First-principles data

intermetallic HfPtCu (Pnma, orthorhombic), (110) facet | DFT (r2SCAN) | electron work function 4.09 eV
iron hydride FeH (Fm-3m, cubic), (311) facet | DFT (r2SCAN) | electron work function 4.17 eV
lanthanum iridium boride LaIr3B2 (P6/mmm, hexagonal), (10-11) facet, Ir-terminated, with B beneath | DFT (r2SCAN) | electron work function 3.96 eV
intermetallic Ni5In3Sn2 (Cmcm, orthorhombic), (110) facet, 7.9 Å slab | DFT (PBEsol) | electron work function 4.40 eV
gamma-Au5Zn8, (100) facet, terminated by a half layer of Au2Zn4, with Au beneath | DFT (r2SCAN) | electron work function 4.40 eV
intermetallic Ba2Ir2InSn3 (Cm, monoclinic), (001) facet, In-terminated, with BaIr beneath | DFT (r2SCAN) | electron work function 3.55 eV
intermetallic La3Pt4Ga2 (C2/m, monoclinic), (010) facet, La3Pt4Ga2-terminated, with La3Pt4Ga2 beneath | DFT (r2SCAN) | electron work function 3.43 eV
Y3Rh2Sb3 (P21/m), (101) surface | DFT (r2SCAN) | electron work function 3.43 eV
Ti3PtC2 (P63/mmc), (10-10) surface | DFT (r2SCAN) | electron work function 4.23 eV
intermetallic Fe5Co (Cmmm, orthorhombic), (110) facet, Fe-terminated, with Fe and Co beneath | DFT (r2SCAN) | electron work function 4.14 eV
bismuth indium sulfide Bi4InS7 (Cm, monoclinic), (001) facet, Bi-terminated, with S beneath | r2SCAN+rVV10 | electron work function 3.90 eV
Y8InSe4 (I4/m), (101) surface, 7.5 Å film | HISS | electron work function 2.94 eV
CoPt (Cmcm), (010) surface | DFT (r2SCAN) | electron work function 5.03 eV
Ni7B3 (P63mc), (0001) surface, ending in 3 Ni (out of 4 Ni) over 3 Ni | DFT (r2SCAN) | electron work function 4.44 eV
Fe2Be (I4/mcm), (101) surface | DFT (r2SCAN) | electron work function 4.42 eV
hafnium tantalum antimonide HfTa2Sb (P4_2/mmc, tetragonal), (212) facet | r2SCAN+rVV10 | electron work function 3.84 eV
molybdenum cobalt phosphide MoCoP (Pnma, orthorhombic), (100) facet, 8.6 Å slab | DFT-LDA | electron work function 5.24 eV
scandium chromium germanide ScCr6Ge6 (Amm2, orthorhombic), (011) facet, terminated by 2 Ge, with Sc beneath | DFT (r2SCAN) | electron work function 4.02 eV
europium cobalt germanide EuCoGe3 (I4mm, tetragonal), (100) facet, 8.5 Å slab | DFT (PBEsol) | electron work function 4.08 eV
La5Si3O (I4/mcm), (101) surface, ending in La over La and Si | DFT (r2SCAN) | electron work function 2.50 eV
intermetallic BaAcCu4 (C2/m, monoclinic), (001) facet | DFT (r2SCAN) | electron work function 2.48 eV
barium ruthenium oxide Ba3Ru2O9 (R-3c, rhombohedral), (01-12) facet, O-terminated, with BaO beneath | DFT (r2SCAN) | electron work function 4.76 eV
Y6Mg5Bi (Immm), (011) surface, ending in Bi over Y | DFT (r2SCAN) | electron work function 3.21 eV
intermetallic ScZrNi2 (Fm-3m, cubic), (110) facet, 4.5 Å slab | optB86b-vdW | electron work function 3.55 eV